compound  symmetry  system  functional  remark  result
Ni2Ga  P63/mmc  neutral Ni vacancy, site 2c at 1/3 2/3 0.25, Ni-rich  r2SCAN  Another defect let the crystal relax to a form that is 6 meV per atom lower, so the crystal may be unstable, though in a metal so small a gain may come from the sampling of k-points  formation energy without structural relaxation 0.50 eV; Δμ_tot 0.0 Bohr magnetons
P3221 SiO2(10-11) on P63/mmc BN(0001), fit 2  -  -  r2SCAN+rVV10  -  shortest distance across the interface 1.50 angstrom
Ag2MgSiSe4  I-4  -  r2SCAN+rVV10  -  calculated Eg 1.59 eV
BaSrTi2O6  I4mm  (100) surface plane, terminated by half a layer of O over BaSrTi2O2  r2SCAN  -  shift of the outer O atoms toward the vacuum, relative to the slab midplane -0.29 angstrom